compound  symmetry  method  result
C7H8Cl3N4ORe  P-1  r2SCAN+rVV10  O quadrupolar coupling constant C_Q (absolute value) 4.18 MHz; max. NQR freq. (O) 1.25 MHz
Rb2BaMgCl6  P21/c  r2SCAN+rVV10  Ba quadrupolar coupling constant C_Q (absolute value) 5.01 MHz; max. NQR freq. (Ba) 2.52 MHz; electric field gradient V_zz at Mg 0.168 ×10²¹ V/m²; EFG asymmetry parameter η at the Mg site 0.46; Mg quadrupolar coupling constant C_Q (absolute value) 0.809 MHz; max. NQR freq. (Mg) 0.234 MHz
In2KRbBr4  P2/m  r2SCAN+rVV10  K quadrupolar coupling constant C_Q (absolute value) 0.297 MHz; max. NQR freq. (K) 0.168 MHz
Sc2K2P2O  I4/mmm  DFT (r2SCAN)  Sc quadrupolar coupling constant C_Q (absolute value) 15.5 MHz; max. NQR freq. (Sc) 3.09 MHz; electric field gradient V_zz at P -0.45 ×10²¹ V/m²; EFG asymmetry parameter η at the P site 0.00; electric field gradient V_zz at O -1.51 ×10²¹ V/m²; EFG asymmetry parameter η at the O site 0.00
Zn6HfMg2  Immm  DFT (r2SCAN)  Hf quadrupolar coupling constant C_Q (absolute value) 955 MHz; max. NQR freq. (Hf) 189 MHz
UCa2Li2S6  C2/m  DFT (r2SCAN)  Ca quadrupolar coupling constant C_Q (absolute value) 1.00 MHz; max. NQR freq. (Ca) 0.214 MHz; electric field gradient V_zz at U 6.95 ×10²¹ V/m²; EFG asymmetry parameter η at the U site 0.68
Cu2BaTe2  I4/mmm  r2SCAN+rVV10  Cu quadrupolar coupling constant C_Q (absolute value) 0.424 MHz; max. NQR freq. (Cu) 0.212 MHz; electric field gradient V_zz at Te 0.85 ×10²¹ V/m²; EFG asymmetry parameter η at the Te site 0.00
MoGa2MnO8  Cmmm  r2SCAN+U  Ga quadrupolar coupling constant C_Q (absolute value) 35.2 MHz; max. NQR freq. (Ga) 17.8 MHz; electric field gradient V_zz at Mo 8.73 ×10²¹ V/m²; EFG asymmetry parameter η at the Mo site 0.07; Mo quadrupolar coupling constant C_Q (absolute value) 4.64 MHz; max. NQR freq. (Mo) 1.39 MHz
PaMgSrN3  P21/m  DFT (r2SCAN)  Mg quadrupolar coupling constant C_Q (absolute value) 17.8 MHz; max. NQR freq. (Mg) 5.09 MHz; electric field gradient V_zz at Pa 52.7 ×10²¹ V/m²; EFG asymmetry parameter η at the Pa site 0.67
C17H10BrNO4  P21  r2SCAN+rVV10  Br quadrupolar coupling constant C_Q (absolute value) 543 MHz; max. NQR freq. (Br) 272 MHz
ScBaTe3  C2/m  r2SCAN+rVV10  Sc quadrupolar coupling constant C_Q (absolute value) 14.1 MHz; max. NQR freq. (Sc) 2.95 MHz
Ti4Sb2N  I4/mmm  DFT (r2SCAN)  N quadrupolar coupling constant C_Q (absolute value) 0.445 MHz; max. NQR freq. (N) 0.347 MHz